First-principles data

Ta2V3Mo3 (Immm, orthorhombic); DFT-r2SCAN; electrons per atom (filled shells, Ta 5d): 4.1; band centre from the Fermi level (filled shells, Ta 5d): -1.96 eV; electrons per atom (filled shells, V 3d): 3.9; band centre from the Fermi level (filled shells, V 3d): -1.53 eV; electrons per atom (filled shells, Mo 4d): 5.4; band centre from the Fermi level (filled shells, Mo 4d): -2.08 eV
MoPt2GeSi2 (Pmc21); DFT-r2SCAN; electrons per atom (filled shells, Mo 4d): 5.6; band centre from the Fermi level (filled shells, Mo 4d): -2.91 eV; electrons per atom (filled shells, Pt 5d): 8.9; band centre from the Fermi level (filled shells, Pt 5d): -4.57 eV; electrons per atom (filled shells, Ge 4s): 1.3; band centre from the Fermi level (filled shells, Ge 4s): -9.66 eV
Cs5CuPoO2 (P4/mmm, tetragonal); r2SCAN+rVV10; electrons per atom (filled shells, Cs 5p): 5.9; band centre from the valence band top (filled shells, Cs 5p): -9.57 eV; electrons per atom (filled shells, Cu 3d): 9.5; band centre from the valence band top (filled shells, Cu 3d): -2.00 eV; electrons per atom (filled shells, Po 6p): 5.3; band centre from the valence band top (filled shells, Po 6p): -1.56 eV
HoFe6Sn6 (Immm); DFT-r2SCAN; electrons per atom (filled shells, Sn 5p): 2.9; band centre from the Fermi level (filled shells, Sn 5p): -3.84 eV